DFT results

BaIrAl2 [R3m]; r2SCAN; abs. cross section per particle volume (small sphere in water, 400–700 nm) 33 μm²/μm³; abs. cross section per particle volume (small sphere in water, 700–1350 nm) 6.2 μm²/μm³
trigonal cesium vanadium tungsten oxide CsV$_{2}$WO$_{8}$ [No. 164]; HSE06; calculated E$_{g}$ (one spin channel) 3.98 eV
tetragonal B$_{2}$CGdRh$_{2}$ [No. 139]; r2SCAN; Im ε$_{inter}$ at ħω = 0.5 eV 25; Im ε$_{inter}$ at ħω = 0.75 eV 24; Im ε$_{inter}$ at ħω = 1 eV 22; Im ε$_{inter}$ at ħω = 1.25 eV 23; Im ε$_{inter}$ at ħω = 1.5 eV 20; Im ε$_{inter}$ at ħω = 2 eV 18
orthorhombic barium aluminum telluride BaAl$_{4}$Te$_{7}$ [No. 31]; r²SCAN+rVV10; distance between the nearest aluminum and tellurium atoms 2.58 Å; distance between the nearest barium and tellurium atoms 3.68 Å
Fr6Br3Cl2 [C2/m]; r²SCAN+rVV10; average Bader volume of Fr 51.6 Å³; average Bader volume of Br 49.0 Å³; average Bader volume of Cl 40.9 Å³
hexagonal lutetium niobium boride LuNbB$_{4}$ [No. 191]; r2SCAN; Nb NQCC (absolute value) 15.6 MHz; highest-frequency Nb NQR line 2.60 MHz; electric field gradient V$_{zz}$ at B 0.14 ×10²¹ V/m²; EFG asymmetry (B) 0.00; B NQCC (absolute value) 0.133 MHz; highest-frequency B NQR line 0.066 MHz
Ca2HfS4 [Cmmm]; r2SCAN; energy offset between the first and second valence bands 0.03 eV
trigonal potassium calcium plutonium chloride KCaPuCl$_{6}$ [No. 163]; r²SCAN+rVV10; energy offset ΔE to the next same-spin valence band 0.00 eV; energy distance to the opposite-spin VBM 2.57 eV
defect chalcopyrite mercury indium selenide, holes; HSE06+SOC; maximum PF/τ at 300 K 7.7 ×10¹⁰ W/(m K² s); maximum PF/τ at 600 K 26 ×10¹⁰ W/(m K² s); maximum PF/τ at 900 K 46 ×10¹⁰ W/(m K² s)
orthorhombic AsGeSe [No. 52]; r²SCAN+rVV10; maximum phonon wavenumber 323 cm⁻¹; average phonon frequency 168 cm⁻¹; Debye temperature from the mean phonon frequency 321 K; largest phonon band gap 30 cm⁻¹; zero-point energy 31.2 meV per atom; c$_{v}$ at 298 K 0.309 J/(g K)
Pu2Br4Cl [R-3m]; HSE06; calculated E$_{g}$ (one spin channel) 5.45 eV
monoclinic Dy$_{2}$OS$_{2}$ [No. 14], Tm-for-Dy substitution, atomic position 4e: 0.08, 0.14, 0.32; r²SCAN with HSE06 band edges; number of unpaired electrons outside 4f shells in charge state +1 1; number of unpaired electrons outside 4f shells in charge state 0 0.00